Calculations on monoclinic Ir$_2$O$_3$F (space group C2/m) with r²SCAN yield a cell volume (72 atoms) of 815.8 Å³.
With PBE+D3(BJ), we obtain for Sn2SiGe3 (space group Cm) a cell volume V (Z = 4) of 634.6 Å³.
With PBE, we obtain for LiCaAlF6 (space group P-31c) a unit-cell volume (18 atoms) of 217.5 Å³.
With r²SCAN, we obtain for Zr6CdPb (space group P-6m2) a conventional cell volume of 180.6 Å³ and a number of formula units Z of 1.
With PET-OMAD-S (machine-learned potential), we obtain for cubic Ru$_2$Mg$_3$ (space group P4$_1$32) a cell volume V (Z = 4) of 325.9 Å³.
With revPBE+D3(BJ), we obtain for GeSi2N4 (space group Cc) a cell volume (Z = 4) of 281.2 Å³.
With PET-OMat-S+D3(BJ) (machine-learned potential), we obtain for tetragonal ordered Zr$_{0.5}$Ti$_{0.5}$O$_2$ (space group I4$_1$md) a conventional cell volume (24 atoms) of 280.3 Å³.
Calculations on hexagonal SnPtTh (space group P6$_3$mc) with r²SCAN yield a volume of the unit cell (Z = 2) of 147.0 Å³.